Computed values

* BaSrPd2In2 (space group P-3m1): DFT-r2SCAN resistivity times mean free path along worst axis 37.7 ×10⁻¹⁶ Ω m²
* ScBiO₄ (space group Cmmm), Bi interstitial: r2SCAN with HSE06 band edges unpaired electrons (charge +5) 0.00, unpaired electrons (charge +4) 1, unpaired electrons (charge +3) 0.00
* (101̄0)-oriented InZr₂N surface (space group P6₃/mmc), 2 N termination above Zr₂In: DFT-r2SCAN work function 4.16 eV
* NiBa₂Te₄O₁₀Cl₂ (space group P1̄), neutral O vacancy (site 1 of 5), supercell of 38 atoms: N12 net spin moment of the cell 3.997 μB, largest spin moment on one atom 1.463 μB
* Ir₂SrGeSi (space group P4/nmm): DFT-r2SCAN mean Bader charge (Sr) 1.40 e, mean Bader charge (Ir) -1.34 e, mean Bader charge (Ge) 0.34 e, mean Bader charge (Si) 0.94 e
* hexagonal Laves phase Ru₂Sc: DFT-r2SCAN permittivity at 633 nm (ε1) -11, permittivity at 633 nm (ε2) 36
* largely disordered Zr₃Ru gate electrode on amorphous HfSiO₄, interfacial oxygen 2 nm⁻²: DFT-r2SCAN (remark: a learned potential made the glass; this method failed its lab check) effective work function 3.518 eV
* Sn₃Rh₄MnSr₂ (space group P4̄m2): DFT-r2SCAN states at the Fermi level per eV per atom of its element (Sr 4d) 0.34, states at the Fermi level per eV per atom of its element (Mn 3d) 0.19, states at the Fermi level per eV per atom of its element (Rh 4d) 0.39, states at the Fermi level per eV per atom of its element (Sn 5s) 0.057, states at the Fermi level per eV per atom of its element (Sn 5p) 0.41